r²SCAN+U+rVV10 gives Mn2ZrF8·6H2O (space group C2/c) a magnitude of the Zr quadrupole coupling constant of 24.0 MHz and a highest nuclear quadrupole resonance frequency of zirconium of 7.08 MHz.
DFT-PBEsol gives CoPt2NiAl4 (space group Cmmm) a bulk modulus K of 192 GPa.
DFT-r2SCAN predicts that Y2Cu2Ag (space group Cmmm) has a shear modulus G of 21.9 GPa, a tensile modulus of 60.0 GPa, a ν of 0.37, a mass per unit volume of 6.73 g/cc, a bulk modulus of elasticity of 75.4 GPa and a universal anisotropy index (5G_V/GR + KV/KR − 6) of 0.43.
r²SCAN+rVV10 predicts that CuBS2 (space group I-42d) has a shear modulus G of 70 GPa and a tensile modulus of 177 GPa.
r²SCAN+rVV10 gives PbN2Br2 (space group C2/m) an average volume per atom of 31.0 Å³ per atom.
GW (G0W0@r²SCAN) gives Mg2InSbN4 (space group Pmn2_1) a calculated band-gap energy of 2.52 eV.
r²SCAN shifted to the HSE06 gap gives Li3LaPu2S6 (space group C2/m) a long-wavelength refractive index of 2.32, an ε∞ of 5.36, a refractive index at 589 nm of 2.46, a birefringence in the long-wavelength limit of 0.204, a refractive-index anisotropy at 589 nm of 0.284 and an absorption threshold for vertical transitions at α = 1 μm⁻¹ of 2.54 eV.
DFT-r2SCAN gives NiPt4Cu (space group P4/mmm) a formation enthalpy of -0.12 eV atom⁻¹.
r²SCAN+rVV10 gives Ba(110) on TaB(101) (CrB structure) a work of interfacial separation per unit area of 1.70 J/m2, a work of adhesion Wad (at most 2γ_metal) of 0.80 J/m2, a contact angle (CA) of 0 deg and an interface distance d_int of 2.47 Å.
DFT-r2SCAN predicts that La2PuO6 (space group Immm) has a formation enthalpy of -3.31 eV atom⁻¹.
HSE06+SOC gives the InAs1−xPx (x = 0.5)–InxGa1−xP (x = 0.875) heterointerface, pseudomorphic on InP(001) a barrier height for electrons going from InAs0.5P0.5 to In0.875Ga0.125P of 0.238 eV, a barrier height for holes going from InAs0.5P0.5 to In0.875Ga0.125P of 0.273 eV, a calculated Eg(InAs0.5P0.5) of 0.834 eV and a calculated Eg(In0.875Ga0.125P) of 1.345 eV.
r²SCAN with HSE06 band edges gives Ni on Hg's site in HgBeSe2 (space group Pna21) (in the growth that favours it most) (remark: further charges may be stable) a ΔHf (EF = E_VBM + Eg/2) of 0.61 eV.
r²SCAN+rVV10 gives C16H12CoN8 (space group P-1) a calculated band-gap energy of 1.44 eV.
DFT-r2SCAN gives ScCo2BC (space group Cmcm) a mean imaginary part of the interband dielectric function from 800 to 2500 nm of 35.
DFT-r2SCAN predicts that the S_C–V_C complex in 4H-carborundum has a lowest energy found at a separation of 4.35 Å relative to the nearest-neighbor pair (charge state +2) of 0.90 eV and a lowest energy found at a separation of 4.36 Å relative to the nearest-neighbor pair (charge state +2) of 0.94 eV.
r²SCAN+rVV10 with HSE06 band edges predicts that GaP(100) (F-43m)/SrN2O6(100) (Pa-3) has a barrier height for holes going from GaP to SrN2O6 of 4.16 eV and a barrier height for electrons going from SrN2O6 to GaP of 0.59 eV.
DFT-r2SCAN predicts that Mn2CoGe (space group Imm2) (temperature: 600 K) has a median mean free path (MFP) of heat-conducting phonons of 3.4 nm, a median group velocity of heat-carrying phonons of 2.7 km/s and a median relaxation time of heat-carrying phonons of 1.2 ps.
r²SCAN+rVV10 gives V2O5(001) (P2_1/m) with a Nb3Pt(111) (Pm-3n) overlayer (remark: this method failed a lab check: work of separation) an interface separation energy of 4.04 J/m2.
r²SCAN+rVV10 predicts that PbAuCl3 (space group P2_1/c) has a calculated minimum direct energy gap of 3.05 eV and a calculated electronic band gap Eg with SOC included of 2.39 eV.
r²SCAN+U predicts that NaV4O8 (space group Cm) has a Nv at 300 K of 7e+20 cm⁻³, an E(VB) − E(VB−1) in the spin channel of the valence-band maximum of 0.04 eV and an energy spacing ΔE between the α- and β-spin valence-band tops of 2.00 eV.
r²SCAN+U+rVV10 gives Fr3CoBr5 (space group I4/mcm) a minimum Co–Br interatomic distance of 2.41 Å and a minimum Fr–Br interatomic distance of 3.62 Å.
DFT-HSE06 gives In2NpSbO8 (space group Cmmm) a calculated minimum direct energy gap of 3.25 eV.
DFT-r2SCAN predicts that ZrCo2Al (space group Pm-3m) has a bulk modulus K of 151 GPa.
DFT-HSE06 gives Ga4AlBN6 (space group R3) (at 8 GPa) (remark: without LO-TO splitting) an ω_max(Γ) of 840 cm-1.
DFT-r2SCAN predicts that γ-BIBO (space group P2_1/c) has a Bi-projected ⟨ωph⟩ of 98 cm-1, a B-projected ⟨ωph⟩ of 842 cm-1 and an O-projected ⟨ωph⟩ of 573 cm-1.
DFT-r2SCAN gives Sc2InAl2 (space group Cmmm) a 3d orbital population per Sc atom (occupied states) of 1.9, a Sc 3d-band center vs. EF (occupied states) of -1.45 eV, a 5s orbital population per In atom (occupied states) of 1.1, an In 5s-band center vs. EF (occupied states) of -5.91 eV, a 5p orbital population per In atom (occupied states) of 2.4 and an In 5p-band center vs. EF (occupied states) of -2.56 eV.
r²SCAN+U shifted to the HSE06 gap gives CsUCl6 (space group R-3m) a long-wavelength refractive index of 1.72, an ε∞ of 2.97, a refractive index at 589 nm of 1.77, a birefringence in the long-wavelength limit of 0.002, a refractive-index anisotropy at 589 nm of 0.003 and an Abbe's number of 21.
DFT-r2SCAN predicts that Ni8PtGe2 (space group Immm) has a worst-axis ρ0λ of 18.1 ×10⁻¹⁶ Ω m² and a current spin polarization of 18 %.
DD-PBE0 gives Cl substituting for F (next to 1 Na and 2 Y) in NaLiY2F8 (space group Cmcm) (1 in 16) a calculated largest eigenvalue gap in the neighborhood of the Fermi level of 10.77 eV and a calculated HOMO-LUMO energy gap ΔEHL of 10.77 eV.
DFT-r2SCAN predicts that Li2CaPbCl6 (space group R3) has an electron DOS effective mass of 1.2 m_e, an effective density of states for electrons at T = 300 K of 3.3e+19 cm⁻³, an energy offset of the second conduction band from the first of 0.81 eV, a hole mass of 4.6 m_e, a mdh* of 14 m_e and a Nv at 300 K of 1.3e+21 cm⁻³.
DFT-r2SCAN gives Eu2RhSbO7 (space group Imma) a principal EFG component Vzz at the Rh site of 6.17 ×10²¹ V/m², an EFG asymmetry parameter η at the Rh site of 0.26, a principal EFG component Vzz at the Sb site of 10.1 ×10²¹ V/m², an EFG asymmetry parameter η at the Sb site of 0.36, a magnitude of the Sb quadrupole coupling constant of 132 MHz and a highest nuclear quadrupole resonance frequency of antimony of 38.8 MHz.
DFT-r2SCAN predicts that Y4Ga2O (space group I4/mmm) has an ε2^inter(3 eV) of 8.3 and an ε2^inter(5 eV) of 6.4.